According to r²SCAN, rhombohedral Pm6BiO12 in R-3 has an E_hull of 20 meV per atom, a Fermi-level density of states of 0.42 per eV per atom, a γ_band of 18.8 mJ/(mol K²), a calculated density of 7.26 g/cm^3, a net magnetic moment excluding 4f moments of 1 μB per formula unit and a formation energy E_f calculated with spin–orbit coupling (SOC) of -3.094 eV/atom.